{"formula": "Nb2NiPd", "sg": "P4/mmm", "xc": "r2SCAN", "imaginary dielectric function ε2 (interband only) at 3 eV": 16, "imaginary dielectric function ε2 (interband only) at 5 eV": 12}
{"formula": "Ag4SO4", "sg": "I-42m", "xc": "r2SCAN", "imaginary dielectric function ε2 (interband only) at 0.5 eV": 6.4, "imaginary dielectric function ε2 (interband only) at 0.75 eV": 1.1, "imaginary dielectric function ε2 (interband only) at 1 eV": 0.41, "imaginary dielectric function ε2 (interband only) at 1.25 eV": 0.20, "imaginary dielectric function ε2 (interband only) at 1.5 eV": 0.12, "imaginary dielectric function ε2 (interband only) at 2 eV": 0.06}
{"formula": "Y2Au4InGa3", "sg": "P-4m2", "xc": "r2SCAN", "imaginary dielectric function ε2 (interband only) at 0.5 eV": 57, "imaginary dielectric function ε2 (interband only) at 0.75 eV": 37, "imaginary dielectric function ε2 (interband only) at 1 eV": 20, "imaginary dielectric function ε2 (interband only) at 1.25 eV": 15, "imaginary dielectric function ε2 (interband only) at 1.5 eV": 18, "imaginary dielectric function ε2 (interband only) at 2 eV": 13}
{"formula": "Ag4Au4In", "sg": "I4/mmm", "xc": "r2SCAN", "imaginary dielectric function ε2 (interband only) at 0.5 eV": 103, "imaginary dielectric function ε2 (interband only) at 0.75 eV": 54, "imaginary dielectric function ε2 (interband only) at 1 eV": 26, "imaginary dielectric function ε2 (interband only) at 1.25 eV": 13, "imaginary dielectric function ε2 (interband only) at 1.5 eV": 7.4, "imaginary dielectric function ε2 (interband only) at 2 eV": 4.2}
{"formula": "Fe2CoPdN", "sg": "P4/mmm", "xc": "r2SCAN", "imaginary dielectric function ε2 (interband only) at 0.5 eV": 26, "imaginary dielectric function ε2 (interband only) at 0.75 eV": 22, "imaginary dielectric function ε2 (interband only) at 1 eV": 27, "imaginary dielectric function ε2 (interband only) at 1.25 eV": 29, "imaginary dielectric function ε2 (interband only) at 1.5 eV": 26, "imaginary dielectric function ε2 (interband only) at 2 eV": 17}
{"formula": "MgAgAl4", "sg": "C2/m", "xc": "r2SCAN", "imaginary dielectric function ε2 (interband only) at 0.5 eV": 136, "imaginary dielectric function ε2 (interband only) at 0.75 eV": 66, "imaginary dielectric function ε2 (interband only) at 1 eV": 40, "imaginary dielectric function ε2 (interband only) at 1.25 eV": 31, "imaginary dielectric function ε2 (interband only) at 1.5 eV": 32, "imaginary dielectric function ε2 (interband only) at 2 eV": 29}
{"formula": "La2Sn", "sg": "I4/mmm", "xc": "r2SCAN", "imaginary dielectric function ε2 (interband only) at 3 eV": 17, "imaginary dielectric function ε2 (interband only) at 5 eV": 5.7}
{"formula": "Ca8Pd2Sb", "sg": "C2/m", "xc": "r2SCAN", "imaginary dielectric function ε2 (interband only) at 0.5 eV": 45, "imaginary dielectric function ε2 (interband only) at 0.75 eV": 42, "imaginary dielectric function ε2 (interband only) at 1 eV": 26, "imaginary dielectric function ε2 (interband only) at 1.25 eV": 24, "imaginary dielectric function ε2 (interband only) at 1.5 eV": 17, "imaginary dielectric function ε2 (interband only) at 2 eV": 8.1}
{"formula": "ScCoIr", "sg": "Imma", "xc": "r2SCAN", "imaginary dielectric function ε2 (interband only) at 3 eV": 16, "imaginary dielectric function ε2 (interband only) at 5 eV": 8.7}
{"formula": "quadruple perovskite YCu3Mn4O12", "xc": "r2SCAN+U", "imaginary dielectric function ε2 (interband only) at 3 eV": 5.6, "imaginary dielectric function ε2 (interband only) at 5 eV": 5.2}
{"formula": "Ca8Mg2Rh", "sg": "C2/m", "xc": "r2SCAN", "imaginary dielectric function ε2 (interband only) at 0.5 eV": 95, "imaginary dielectric function ε2 (interband only) at 0.75 eV": 42, "imaginary dielectric function ε2 (interband only) at 1 eV": 22, "imaginary dielectric function ε2 (interband only) at 1.25 eV": 14, "imaginary dielectric function ε2 (interband only) at 1.5 eV": 8.9, "imaginary dielectric function ε2 (interband only) at 2 eV": 6.5}
{"formula": "Ca2Rh4InGe3", "sg": "P-4m2", "xc": "r2SCAN", "imaginary dielectric function ε2 (interband only) at 3 eV": 7.9, "imaginary dielectric function ε2 (interband only) at 5 eV": 6.0}
{"formula": "Ca2Cu4Si3P", "sg": "P4mm", "xc": "r2SCAN", "imaginary dielectric function ε2 (interband only) at 3 eV": 11, "imaginary dielectric function ε2 (interband only) at 5 eV": 7.4}
{"formula": "PdSnSe", "sg": "Pca21", "xc": "r2SCAN", "imaginary dielectric function ε2 (interband only) at 3 eV": 18, "imaginary dielectric function ε2 (interband only) at 5 eV": 7.2}
{"formula": "Au2SbTe2", "sg": "P-3m1", "xc": "r2SCAN+rVV10", "imaginary dielectric function ε2 (interband only) at 0.5 eV": 105, "imaginary dielectric function ε2 (interband only) at 0.75 eV": 47, "imaginary dielectric function ε2 (interband only) at 1 eV": 45, "imaginary dielectric function ε2 (interband only) at 1.25 eV": 38, "imaginary dielectric function ε2 (interband only) at 1.5 eV": 31, "imaginary dielectric function ε2 (interband only) at 2 eV": 25}
{"formula": "mercury selenide", "sg": "Pm-3n", "xc": "r2SCAN+rVV10", "imaginary dielectric function ε2 (interband only) at 3 eV": 4.2, "imaginary dielectric function ε2 (interband only) at 5 eV": 2.8}
{"formula": "CaYAl4", "sg": "F-43m", "xc": "r2SCAN", "imaginary dielectric function ε2 (interband only) at 3 eV": 14, "imaginary dielectric function ε2 (interband only) at 5 eV": 5.5}
{"formula": "HgSn2Bi2", "sg": "P4/mbm", "xc": "r2SCAN+rVV10", "imaginary dielectric function ε2 (interband only) at 3 eV": 12, "imaginary dielectric function ε2 (interband only) at 5 eV": 3.1}
{"formula": "Rh2SnAs", "sg": "Pmn21", "xc": "r2SCAN", "imaginary dielectric function ε2 (interband only) at 3 eV": 16, "imaginary dielectric function ε2 (interband only) at 5 eV": 12}
{"formula": "Mg2Ir5ZnP2", "sg": "P4/mbm", "xc": "r2SCAN", "imaginary dielectric function ε2 (interband only) at 3 eV": 11, "imaginary dielectric function ε2 (interband only) at 5 eV": 8.3}
{"formula": "Sr3CaRh", "sg": "C2221", "xc": "r2SCAN+rVV10", "imaginary dielectric function ε2 (interband only) at 0.5 eV": 54, "imaginary dielectric function ε2 (interband only) at 0.75 eV": 42, "imaginary dielectric function ε2 (interband only) at 1 eV": 25, "imaginary dielectric function ε2 (interband only) at 1.25 eV": 17, "imaginary dielectric function ε2 (interband only) at 1.5 eV": 12, "imaginary dielectric function ε2 (interband only) at 2 eV": 7.2}
{"formula": "InTi4N3", "sg": "P63/mmc", "xc": "r2SCAN", "imaginary dielectric function ε2 (interband only) at 0.5 eV": 59, "imaginary dielectric function ε2 (interband only) at 0.75 eV": 65, "imaginary dielectric function ε2 (interband only) at 1 eV": 50, "imaginary dielectric function ε2 (interband only) at 1.25 eV": 34, "imaginary dielectric function ε2 (interband only) at 1.5 eV": 38, "imaginary dielectric function ε2 (interband only) at 2 eV": 27}
{"formula": "CaLaGa2", "sg": "Amm2", "xc": "r2SCAN", "imaginary dielectric function ε2 (interband only) at 3 eV": 8.1, "imaginary dielectric function ε2 (interband only) at 5 eV": 8.4}
{"formula": "La2Rh3InGe4", "sg": "P-4m2", "xc": "r2SCAN", "imaginary dielectric function ε2 (interband only) at 3 eV": 11, "imaginary dielectric function ε2 (interband only) at 5 eV": 8.9}
{"formula": "Sr2MgZn3Si4", "sg": "P-4m2", "xc": "r2SCAN", "imaginary dielectric function ε2 (interband only) at 3 eV": 23, "imaginary dielectric function ε2 (interband only) at 5 eV": 7.2}
{"formula": "TiW2", "sg": "P-3m1", "xc": "r2SCAN", "imaginary dielectric function ε2 (interband only) at 0.5 eV": 59, "imaginary dielectric function ε2 (interband only) at 0.75 eV": 52, "imaginary dielectric function ε2 (interband only) at 1 eV": 33, "imaginary dielectric function ε2 (interband only) at 1.25 eV": 40, "imaginary dielectric function ε2 (interband only) at 1.5 eV": 30, "imaginary dielectric function ε2 (interband only) at 2 eV": 21}
{"formula": "IrPd2Pt9", "sg": "P4/mmm", "xc": "r2SCAN", "imaginary dielectric function ε2 (interband only) at 3 eV": 11, "imaginary dielectric function ε2 (interband only) at 5 eV": 4.5}
{"formula": "Y12Ni6P", "sg": "Im-3", "xc": "r2SCAN", "imaginary dielectric function ε2 (interband only) at 0.5 eV": 37, "imaginary dielectric function ε2 (interband only) at 0.75 eV": 48, "imaginary dielectric function ε2 (interband only) at 1 eV": 35, "imaginary dielectric function ε2 (interband only) at 1.25 eV": 33, "imaginary dielectric function ε2 (interband only) at 1.5 eV": 18, "imaginary dielectric function ε2 (interband only) at 2 eV": 17}
{"formula": "Hf4RuIr3", "sg": "I4/mmm", "xc": "r2SCAN", "imaginary dielectric function ε2 (interband only) at 3 eV": 12, "imaginary dielectric function ε2 (interband only) at 5 eV": 13}
{"formula": "Sr2PtAg2", "sg": "Cmcm", "xc": "r2SCAN", "imaginary dielectric function ε2 (interband only) at 3 eV": 7.4, "imaginary dielectric function ε2 (interband only) at 5 eV": 3.5}
{"formula": "Ta3Mn", "sg": "Immm", "xc": "r2SCAN", "imaginary dielectric function ε2 (interband only) at 3 eV": 19, "imaginary dielectric function ε2 (interband only) at 5 eV": 14}
{"formula": "Sr2Cu2Si", "sg": "C2/c", "xc": "r2SCAN", "imaginary dielectric function ε2 (interband only) at 0.5 eV": 42, "imaginary dielectric function ε2 (interband only) at 0.75 eV": 44, "imaginary dielectric function ε2 (interband only) at 1 eV": 39, "imaginary dielectric function ε2 (interband only) at 1.25 eV": 32, "imaginary dielectric function ε2 (interband only) at 1.5 eV": 22, "imaginary dielectric function ε2 (interband only) at 2 eV": 13}